Computed values

Task: estimate the r2SCAN shifted to the HSE06 gap result for Ag2InAlO4 (P-3m1).
Answer: n(0) 2.18, high-frequency dielectric constant ε∞ 4.73, 589 nm refractive index 2.26, birefringence in the long-wavelength limit 0.063, optical anisotropy Δn (589 nm) 0.088 and photon energy at which the direct absorption coefficient reaches 1 μm⁻¹ 3.87 eV

Task: estimate the mBEEF result for InGeTe₂ (P4/mmm).
Answer: ΔHf -0.13 eV atom⁻¹